DFT results

compound; symmetry; system; theory; remark; result
orthorhombic SrGa2Se2S2; Cccm; -; r²SCAN+rVV10; -; "elastic constant (C11) 112 GPa; elastic constant (C12) 20.4 GPa; elastic constant (C13) 21.7 GPa; elastic constant (C22) 63.8 GPa; elastic constant (C23) 19.3 GPa; elastic constant (C33) 65.1 GPa"
monoclinic K3Ca2UTe6; C2/m; -; r²SCAN+rVV10; -; "mean on site force constant (K) 31 N/m; mean on site force constant (Ca) 64 N/m; mean on site force constant (U) 173 N/m; mean on site force constant (Te) 70 N/m"
orthorhombic Ba4NiGa3; Pmm2; -; DFT (r2SCAN); -; "nearest neighbours (Ni–Ga) 2.34 Å; nearest neighbours (Ga–Ga) 2.53 Å; nearest neighbours (Ba–Ni) 3.16 Å; nearest neighbours (Ba–Ga) 3.26 Å"
monoclinic Na5NbO5; C2/c; -; DFT (r2SCAN); -; "bulk over shear modulus 1.94; longitudinal sound speed 5.73 km/s; transverse sound speed 3.17 km/s; mean sound speed 3.53 km/s; Debye temperature 437 K; minimum lattice thermal conductivity 1.2 W/(m K)"
triclinic KNb13O33; P1; -; DFT (r2SCAN); -; bulk modulus 156 GPa
Ti6IrTe2; P-62m; -; DFT (r2SCAN); -; "colour CIELAB (L*) 78; colour CIELAB (a*) 4; colour CIELAB (b*) 3; colour CIELAB (C*) 5"
orthorhombic IrCu2Al4; Cmmm; -; vdW-DF3-opt1; -; volume 14.3 Å³ per atom
non-crystalline 47.1In2O3·26.5SnO2·19.1ZnO·7.4SiO2; -; -; r²SCAN+rVV10; "a learned potential made the glass; this method failed its lab check; its conductivities tend to be low"; "Allen-Feldman thermal conductivity at 300 K 0.770 W/(m K); thermal diffusivity at 300 K 0.309 mm²/s"
rhombohedral Sc4Au3Cd; R-3m; at 3 GPa; MACE-MPA-0 (machine-learned potential); -; lowest optical phonon at the zone centre (negative if imaginary) 29.92 cm⁻¹
tetragonal Y2TaRu5B2; P4/mbm; -; DFT (r2SCAN); -; states at the Fermi level 0.56 per eV per atom
Ga2SeS; P2/m; sheet, 1 layer; HSE06+D3(BJ); -; electron effective mass 0.21 electron masses
MgSb4Se7; C2/m; electrons; r²SCAN+SOC; The undoped crystal's own electrons and holes change the coefficient by 10 μV/K or more up to 10¹⁸ per cm³ at 600 K and up to 10¹⁹ at 900 K, and the second set's often at heavier doping and lower temperature too. Those values hang on the gap, and on giving electrons and holes the same relaxation time. r2SCAN usually makes a gap too narrow. HSE06 gives these bands a gap of 0.57 eV; "Seebeck coefficient at 600 K (doping 1e+18 per cm³) -340 μV/K; Seebeck coefficient at 600 K (doping 1e+19 per cm³) -220 μV/K; Seebeck coefficient at 600 K (doping 1e+20 per cm³) -94 μV/K"
hexagonal DyCuSn; P63/mmc; hole carriers; r²SCAN+SOC; The undoped crystal's own electrons and holes change the coefficient by 10 μV/K or more up to 10²¹ per cm³ at 300 K, up to 10²¹ at 600 K and up to 10²¹ at 900 K, and the second set's often at heavier doping and lower temperature too. Those values, of which some even have their sign reversed, hang on the overlap, and on giving electrons and holes the same relaxation time. r2SCAN can close a real gap. In the DFT code and without spin-orbit coupling, HSE06 gives these bands no gap; "Seebeck coefficient at 300 K (doping 1e+18 per cm³) -3 μV/K; Seebeck coefficient at 300 K (doping 1e+19 per cm³) -3 μV/K; Seebeck coefficient at 300 K (doping 1e+20 per cm³) -3 μV/K; Seebeck coefficient at 300 K (doping 1e+21 per cm³) -4 μV/K"
triclinic Sr2P2TeO9; P-1; -; DFT (r2SCAN); -; "nearest neighbours (P–O) 1.51 Å; nearest neighbours (Te–O) 1.94 Å; nearest neighbours (Sr–O) 2.53 Å"
tetragonal ZnGa2SnAs4; I-42m; -; DFT (LDA); -; calculated band gap 0.15 eV
Hf2Ni; I4/mcm; -; DFT (r2SCAN); -; "permittivity at 633 nm (ε1) -6.9; permittivity at 633 nm (ε2) 20"